First-principles data

Ca2MnCrO6 (P21/c) | r²SCAN | ρ 4.55 g/cm³ | cohesive energy per atom 5.45 eV/atom
NiMnVO5 (C2/c) | r²SCAN | ρ 4.35 g/cm³ | E_hull (compound itself excluded from the hull) 39 meV per atom | cohesive energy per atom 5.40 eV/atom
Mg2Mn3Si5N10 (P1) | r²SCAN | ρ 3.88 g/cm³ | E_hull (compound itself excluded from the hull) 74 meV per atom | cohesive energy per atom 5.32 eV/atom
NaCu2TaSe4 (P-42m) | r2SCAN+rVV10 | ρ 4.84 g/cm³ | cohesive energy per atom 4.29 eV/atom
LiVO2 (P63/mmc) | r²SCAN | ρ 4.63 g/cm³ | cohesive energy per atom 5.57 eV/atom [measured: LiVO2 (R-3m): density 4.4 g/cm³]
KC4Bi2 (P21/m) | r2SCAN+rVV10 | ρ 5.51 g/cm³ | E_hull (compound itself excluded from the hull) 82 meV per atom | cohesive energy per atom 5.34 eV/atom | density of states at the Fermi level 0.26 per eV per atom
NiTa2Se5 (Cmcm) | r2SCAN+rVV10 | ρ 7.65 g/cm³ | E_hull (compound itself excluded from the hull) -25 meV per atom | cohesive energy per atom 5.22 eV/atom | density of states at the Fermi level 0.18 per eV per atom
MnRuH3 (R-3c) | r²SCAN | ρ 6.71 g/cm³ | cohesive energy per atom 3.35 eV/atom | density of states at the Fermi level 0.262 per eV per atom
CaGe3Te4 (Pm-3m) | r2SCAN+rVV10 | ρ 5.71 g/cm³ | cohesive energy per atom 3.50 eV/atom
Cs2TlMoF6 (Fm-3m) | GGA-PBE | ρ 5.17 g/cm³ | E_hull (compound itself excluded from the hull) 18 meV per atom | cohesive energy per atom 4.09 eV/atom [measured: density 5.32 g/cm³ (elpasolite, powder)]
TlTe (I4/mcm) | r2SCAN+rVV10 | ρ 8.46 g/cm³ | E_hull (compound itself excluded from the hull) -2 meV per atom | cohesive energy per atom 2.70 eV/atom | density of states at the Fermi level 0.29 per eV per atom [measured: density 8.42 g/cm³ (tetragonal)]
Re2FeCoB2 (Pmc21) | r²SCAN | ρ 14.06 g/cm³ | E_hull (compound itself excluded from the hull) 135 meV per atom | cohesive energy per atom 6.32 eV/atom | density of states at the Fermi level 0.63 per eV per atom
K4ScCr2F12 (Imma) | r2SCAN+U | ρ 3.09 g/cm³ | E_hull (compound itself excluded from the hull) 36 meV per atom
KPt2Ge2 (I4/mmm) | r²SCAN | ρ 8.48 g/cm³ | E_hull (compound itself excluded from the hull) 55 meV per atom | cohesive energy per atom 4.46 eV/atom | density of states at the Fermi level 0.49 per eV per atom
Rb2MgCdH6 (Fm-3m) | r²SCAN | ρ 3.67 g/cm³ | E_hull (compound itself excluded from the hull) 53 meV per atom | cohesive energy per atom 2.03 eV/atom
vulcanite CuTe (Pmmn) | r²SCAN | ρ 6.57 g/cm³ | cohesive energy per atom 3.16 eV/atom | density of states at the Fermi level 0.35 per eV per atom [measured: density 7.09 g/cm³ (orthorhombic, 298 K), cohesive energy 578 kJ/mol (heats of formation)]
Cs3TlAs4F16 (P1) | r²SCAN | ρ 4.14 g/cm³ | E_hull (compound itself excluded from the hull) 11 meV per atom | cohesive energy per atom 3.70 eV/atom
half-Heusler LuNiSb (F-43m) | r²SCAN | ρ 9.79 g/cm³ | E_hull (compound itself excluded from the hull) -149 meV per atom | cohesive energy per atom 4.80 eV/atom
Mn2Hg15O3 (C2/m) | r²SCAN | ρ 11.92 g/cm³ | cohesive energy per atom 1.57 eV/atom | density of states at the Fermi level 0.24 per eV per atom
AuCl (P42/ncm) | r2SCAN+rVV10 | ρ 7.93 g/cm³ | E_hull (compound itself excluded from the hull) 20 meV per atom | cohesive energy per atom 2.86 eV/atom [measured: AuCl (I41/amd): density 7.6 g/cm³, cohesive energy 526 kJ/mol (heats of formation)]
Ta9C8O2 (R-3m) | r2SCAN+rVV10 | ρ 13.66 g/cm³ | E_hull (compound itself excluded from the hull) 90 meV per atom | cohesive energy per atom 8.48 eV/atom | density of states at the Fermi level 0.23 per eV per atom
NaLa(CO3)2 (Pmc21) | GGA-PBE | ρ 3.78 g/cm³ | E_hull (compound itself excluded from the hull) -94 meV per atom | cohesive energy per atom 6.13 eV/atom
Ni3O2(OH)4 (C2/m) | r²SCAN | ρ 4.60 g/cm³ | E_hull (compound itself excluded from the hull) 33 meV per atom | cohesive energy per atom 4.16 eV/atom [measured: Ni3O2(OH)4 (phase not stated): density 3.91 g/cm³ (powder, X-ray density from hexagonal layer-structure cell, X-ray diffraction)]
BeGa5Te6 (Cm) | r²SCAN | ρ 5.23 g/cm³ | cohesive energy per atom 3.01 eV/atom | density of states at the Fermi level 0.193 per eV per atom